Computed values

Sr₂Co₁₂P₇ (#174) by r2SCAN meta-GGA => total spin moment 7.89 μB/formula unit
BaCdBi (#187) by r2SCAN+rVV10 (remark: the magnetic order is undecided) => magnetic moment per formula unit 0.4 μB
MnTe (manganese monotelluride) (#194) by DFT (PBEsol) (remark: not the ground state) => total spin moment per formula unit 3.65 μB
V6NiP (Pm-3) by HISS (remark: another spin order may be lower) => net magnetic moment 4.83 μB per formula unit
Dy3Sc2S7 (C2/m) by r2SCAN meta-GGA (remark: 4f moments left out) => magnetic moment 0.00 μB per formula unit
YBO3 (R-3c) by r2SCAN meta-GGA => magnetic moment 0.00 μB per formula unit
Mg₉In₁₄GeS₃₂ (#35) by r2SCAN meta-GGA => net moment 0.00 μB/formula unit
TbCuAs₂ (#129) by r2SCAN meta-GGA (remark: 4f moments left out) => total magnetic moment 0.00 μB per formula unit
Fe₄Pd₂Pt₃ (#42) by r2SCAN meta-GGA (remark: doubtful: the cells may differ in a second way, such as a distortion that only some of them made, so their differences needn't come from the stated change; another spin order may be lower) => total spin moment per formula unit 14.60 μB
CuB₂O₄ (copper(II) metaborate) (#148) by r2SCAN+U (remark: the magnetic order is undecided) => magnetic moment per formula unit 0.00 μB
Fe₂MnGe (#216) by r2SCAN meta-GGA => magnetic moment per formula unit 8.51 μB
Lu₃SiSe₂ (#71) by r2SCAN meta-GGA => total spin moment 0.00 μB/formula unit